Computed values

Q: What does r²SCAN give for orthorhombic NiB [Cmcm] ((001) in-plane biaxial strain of +2%)?
A: The lowest zone-centre optic mode frequency (negative when imaginary) is 196.1 cm^-1.

Q: What does DD-RSH-CAM with spin-orbit coupling give for beta-GaO(OH) [Pmn21]?
A: The calculated DD-RSH-CAM minimum direct gap minus fundamental gap is 0.00 eV.

Q: What does r²SCAN give for GaSe with 10^17.45 zinc dopant atoms per cubic centimetre, synthesized at 750 °C with the anion share set to 1 (remark: in holes, at the solubility limit)?
A: The doping limit in cm⁻³ (log10) is 17.25.

Q: What does r²SCAN give for LaSbF8 [P-1]?
A: The cell volume per atom is 21.1 Å³ per atom.